Simulation summary

Q: What does r2SCAN give for InAl<sub>4</sub>N<sub>5</sub> in R-3m (12 GPa)?
A: The min. optical phonon freq. at Γ (imag. as negative) is 131.8 cm^-1, the mean κ<sub>lat</sub> (T = 300 K) is 28.55 W/mK, the phonon thermal conductivity perpendicular to the c-axis at room temperature is 33.96 W/mK, the lattice thermal conductivity κ<sub>L</sub> along c at room temperature is 17.73 W/mK and the average lattice thermal conductivity of the isotopically pure crystal at room temperature is 28.59 W/mK.